Simulation summary

According to r2SCAN, Nb₆RhIn (space group Pm3̄) has a mass per unit volume of 9.04 g/cm^3, a ΔE vs. competing phases of 31 meV atom⁻¹, a cohesion energy of 5.97 eV atom⁻¹ and a N(EF) of 1.13 per eV per atom.
At the r2SCAN level, GdCu₄Al₈ (space group I4/mmm) shows a mass per unit volume of 5.34 g/cm^3, a ΔE vs. competing phases of -11 meV atom⁻¹, a cohesion energy of 4.06 eV atom⁻¹ and a N(EF) of 0.25 per eV per atom.
At the r2SCAN+rVV10 level, Te₂I (space group P4/mmm) shows a mass per unit volume of 6.31 g/cm^3, a ΔE vs. competing phases of 145 meV atom⁻¹, a cohesion energy of 2.08 eV atom⁻¹ and a N(EF) of 0.54 per eV per atom. In experiments on Te2I (Pnma), the density is 5.88 g/cm³ (single crystal, X-ray density, X-ray diffraction).
At the PET-OMat-S (machine-learned potential) level, TiSi₂C₃ (space group I4̄m2) (under biaxial strain of +2% in the (001) plane) shows a strain-induced change in total energy of 8.706 meV atom⁻¹ and a half-trace of the in-plane stress tensor (compression negative) of 5.933 GPa.